DFT results

compound  space group  functional  result
cubic perovskite LaAlO3  -  r2SCAN meta-GGA  conventional cell volume (5 atoms) 54.31 Å³
Zn-Ag-In compound ZnAgIn  P4/nmm, no. 129  N12  conventional cell volume (Z = 2) 111.5 Å³